Task: estimate the DFT (r2SCAN) result for the (11-20) MgPt2Al2 surface (P-3m1).
Answer: vacuum work function 4.28 eV

Task: estimate the DFT (r2SCAN) result for the (010) Ti3TaO8 surface (P2) (2 O termination above Ti).
Answer: vacuum work function 4.07 eV

Q: What does DFT (r2SCAN) give for the (0001) IrAl3 surface (P63/mmc) (Al termination above IrAl)?
A: The vacuum work function is 3.71 eV.

Q: What does MS-B86bl give for the (001) surface of AmP (Fm-3m) (14.0 Å film)?
A: The vacuum work function is 3.42 eV.